Computed values

Mg₅Zr₃ [#123]; DFT (r2SCAN) (remark: metallic, and in good metals electrons carry most of the heat); bulk over shear modulus 1.64; longitudinal sound speed 5.29 km/s; transverse sound speed 3.07 km/s; mean sound speed 3.40 km/s; Debye temperature 358 K; minimum lattice thermal conductivity 0.79 W/(m K)
Ca₃Ga₃O₁₄SbSi₂ [#150]; DFT (r2SCAN); quadrupole coupling size (Ga) 24.0 MHz; highest NQR line (Ga) 12.2 MHz; field gradient Vzz (Sb) -3.75 ×10²¹ V/m²; field gradient's asymmetry (Sb) 0.00; quadrupole coupling size (Sb) 49.2 MHz; highest NQR line (Sb) 14.8 MHz
Ca5Al2P6 [Pbam]; DFT (r2SCAN); bulk over shear modulus 1.42; longitudinal sound speed 6.90 km/s; transverse sound speed 4.16 km/s; mean sound speed 4.60 km/s; Debye temperature 489 K; minimum lattice thermal conductivity 1.1 W/(m K)
film of InAs (100) on AlSb (100), coincidence cell 2; r2SCAN+rVV10 with HSE06 band edges (remark: this method missed its lab check); conduction offset (film less substrate) -1.39 eV [experiment: the interface of AlSb with InAs: conduction band offset 1.36 eV (in size, 298 K)]
a-Ta₀.₈La₀.₂O₂.₃/InAs heterojunction; DFT (r2SCAN) (remark: a learned potential made the glass; this method failed its lab check); insulator density 6.934 g/cm³; insulator's optical permittivity 3.995
ScHfNiPt [F-43m]; DFT (r2SCAN); states at the Fermi level per eV per atom of its element (Sc 3d) 0.63; states at the Fermi level per eV per atom of its element (Hf 5d) 0.86; states at the Fermi level per eV per atom of its element (Ni 3d) 0.60; states at the Fermi level per eV per atom of its element (Pt 5d) 0.28
BiPd₆Zn [#123]; DFT (r2SCAN); field gradient Vzz (Zn) 0.26 ×10²¹ V/m²; field gradient's asymmetry (Zn) 0.00; quadrupole coupling size (Zn) 0.763 MHz; highest NQR line (Zn) 0.229 MHz; field gradient Vzz (Bi) 5.53 ×10²¹ V/m²; field gradient's asymmetry (Bi) 0.00
Ni₂RhTe₃ [#11]; r2SCAN+rVV10; formation energy -0.2 eV per atom
Ag₃Se₄V [#215], neutral Se on the Ag site (Se_Ag), 32-atom host supercell, chemical potentials taken from the elemental phases; hybrid DFT (HSE06) (remark: doubtful: it includes the strain energy of another functional's geometry); formation energy 1.7 eV
Li₂PbS₂Se₂Sn [#5]; DFT (r2SCAN) (remark: doubtful); hole mass (harmonic mean over directions) 0.572 m_e
GaIr₄Zn₂Zr [#123]; DFT (r2SCAN); interband ε2 (3 eV) 17; interband ε2 (5 eV) 10
AlBaN₅O₃Si₄ [#36]; DFT (r2SCAN); highest polar longitudinal frequency 1193 cm-1
Ag₂AlF₈Na [#12]; DFT (r2SCAN); formation energy -2.4 eV per atom
boron impurity replacing silicon at the interface between β-phase Si₃N₄ and Si(111), 1.95×10¹⁴ cm⁻²; DFT (r2SCAN) (remark: another sort of site lies lower; a nearly equal site gives another shift; an idealized interface; this method failed its lab check); energy relative to the main interface site (in place of Si, in the interior of β-Si3N4) 2.08 eV
Co₇Ni₉ [#221]; DFT (r2SCAN); reflectance (450 nm) 62 %; reflectance (550 nm) 60 %; reflectance (633 nm) 58 %; reflectance (650 nm) 60 %
K₂Li₁₄O₁₄Zr₃ [#71]; DFT (r2SCAN); rms displacement at 298 K (Zr, a) 0.061 Å; rms displacement at 298 K (Zr, b) 0.067 Å; rms displacement at 298 K (Zr, c) 0.061 Å; rms displacement at 298 K (O, a) 0.077 Å; rms displacement at 298 K (O, b) 0.087 Å; rms displacement at 298 K (O, c) 0.084 Å
C16H20Cl2CuN8O6 [P-1]; r2SCAN+rVV10; nearest neighbours (O–H) 0.97 Å; nearest neighbours (C–H) 1.08 Å; nearest neighbours (C–O) 1.22 Å; nearest neighbours (C–N) 1.32 Å; nearest neighbours (Cu–N) 1.96 Å; nearest neighbours (H–Cl) 2.22 Å
SrAgAsO4 [Cmcm], interstitial H, in equilibrium with the phases into which the crystal would decompose; r2SCAN with HSE06 band edges; formation energy with Fermi level at valence band top (charge +1) -0.72 eV; formation energy with Fermi level at valence band top (charge -1) 4.82 eV
Br₇SSb₃ [#8]; r2SCAN+rVV10; electrons per atom (filled shells, Sb 5s) 1.9; band centre from the valence band top (filled shells, Sb 5s) -7.68 eV; electrons per atom (filled shells, Sb 5p) 2.2; electrons per atom (filled shells, S 3p) 4.5; band centre from the valence band top (filled shells, S 3p) -2.48 eV; electrons per atom (filled shells, Br 4p) 5.3
CrLuO₆Po [#163]; hybrid DFT (HSE06); calculated least direct gap 1.96 eV; calculated band gap with spin-orbit coupling 1.82 eV
BeCl₃K [#12]; r2SCAN+rVV10 shifted to the HSE06 gap; refractive index at 589 nm (at 41° from c) 1.66; refractive index at 589 nm (at 43° from a) 1.67; refractive index at 589 nm (along b) 1.68
amorphous Y50Ta34Al16 oxide; r2SCAN with HSE06's shift (remark: a learned potential made the glass); calculated Tauc gap 5.062 eV; refractive index at 633 nm 2.009
lithium niobite (LiNbO₂), F on the O site (F_O); hybrid DFT (HSE06) (remark: further charges may be stable); transition level above valence band (+1/0) 1.37 eV; transition level below conduction band (+1/0) 1.03 eV; transition level above valence band (0/-1) 1.63 eV; transition level below conduction band (0/-1) 0.78 eV
tantalum pentoxide (Ta₂O₅) [#59], 600 K; DFT (r2SCAN); median free path (heat carriers) 5.7 nm; median speed (heat carriers) 4.1 km/s; median lifetime (heat carriers) 1.5 ps